* Cu(IO3)2·2H2O [P2_1/c], at T = 300 K: r2SCAN+rVV10 a-axis lattice thermal conductivity 2.8 W m-1 K-1, LTC along the b-axis 2.0 W m-1 K-1, κ_lat (c axis) 2.2 W m-1 K-1
* GdCu(SeO3)2Cl [P-1]: r2SCAN+U formation energy relative to the convex hull 1 meV/atom, density ρ 5.01 g/cm³
* FeCr2SeS3 [Imm2]: DFT (r2SCAN) formation energy relative to the convex hull 2 meV/atom, cohesive energy (E_coh) 4.16 eV/atom, density ρ 4.31 g/cm³
* Ag2PSe3 [P2_12_12_1]: DFT (r2SCAN) effective electron mass in the b direction 0.42 m_e, electron effective mass along the a axis 0.50 m_e, electron effective mass along c 3.9 m_e
* UPd2Al3 [P6/mmm]: DFT (r2SCAN) lightness (L*) 77, CIELAB red-green coordinate a* -1, CIELAB b* 11, C*ab 11
* AlB2-type CrB2 [P6/mmm]: DFT-PBEsol magnetic moment per atom 0.2 μ_B/atom
* Hf2W2MoTc2Zn [P4/mmm]: DFT (r2SCAN) bulk modulus B0 214 GPa
* diamond (C), Mo at an interstitial site: r2SCAN with HSE06 band edges (+1/0) defect level below the bottom of the conduction band 4.15 eV
* orthorhombic Cu2GeSe3 [Imm2], electrons: r2SCAN + SOC (remark: The undoped crystal's own electrons and holes change the coefficient by 10 μV/K or more up to 10²⁰ per cm³ at 300 K, up to 10²⁰ at 600 K and up to 10²¹ at 900 K, and the second set's often at heavier doping and lower temperature too. Those values, of which some even have their sign reversed, hang on the overlap, and on giving electrons and holes the same relaxation time. r2SCAN can close a real gap) S (900 K, doping 1e+18 cm⁻³) -12 μV K⁻¹, S (900 K, doping 1e+19 cm⁻³) -13 μV K⁻¹, S (900 K, doping 1e+20 cm⁻³) -21 μV K⁻¹, S (900 K, doping 1e+21 cm⁻³) -53 μV K⁻¹
* Nb3Mo5 [Cmmm]: DFT-PBEsol lowest Γ-point phonon frequency excluding acoustic modes (imaginary reported as negative) 173.7 cm^-1, EPC constant λ 0.270, mean free path le of conduction electrons at 300 K 16.77 nm
* iron oxide Fe2O3 [Cmcm]: DFT (r2SCAN) maximum local moment m_max 3.74 μ_B, magnetisation μ0M 0.00 T, energy of the lowest non-ferromagnetic order relative to the ferromagnetic state -415 meV per magnetic atom; vs expt.: Fe2O3 (hematite, R-3c): ordered moment = 4.9 μB (for Fe, bulk); Fe2O3 (γ, spinel, Fd-3m): saturation magnetisation = 0.52 T (293 K)
* C13H14ClN [P21]: r2SCAN+rVV10 shifted to the HSE06 gap direct absorption onset at α = 1 μm⁻¹ 3.60 eV, theoretical onset energy in excess of the band gap Eg 0.00 eV, direct absorption onset at α = 10 μm⁻¹ 3.84 eV, linear absorption coefficient (direct transitions, 589 nm) 0.00 per μm, ideal solar conversion efficiency of a 0.5 micron thick PV cell without phonon-assisted absorption 0.9 %